DFT results

Ga2Sr3P4 (C2/c, no. 15) was studied in r2SCAN, where its cell volume per atom equals 24.9 Å³/atom.